r²SCAN+rVV10 gives Ta2TiTe4Se2 (No. 156) an E above hull of 103 meV/atom, an energy of cohesion of 4.75 eV atom⁻¹, a D(E_F) of 0.55 per eV per atom, a bare linear specific-heat coefficient γ_b of 11.70 mJ/(mol K²), a density of 7.49 g/cm3 and a formation energy with SOC of -0.635 eV atom⁻¹. r2SCAN gives InCo3B (No. 221) an E above hull of 149 meV/atom, an energy of cohesion of 4.52 eV atom⁻¹, a D(E_F) of 0.38 per eV per atom, a bare linear specific-heat coefficient γ_b of 4.55 mJ/(mol K²) and a density of 8.71 g/cm3. PBEsol+DMFT gives Ni4PdCo (No. 12) (-1.5% [100] uniaxial strain) an electronic specific heat coefficient of 161.88 mJ/(mol K²). PBEsol+DMFT gives AgPt2PdO6 (No. 65) an electronic specific heat coefficient of 13.93 mJ/(mol K²).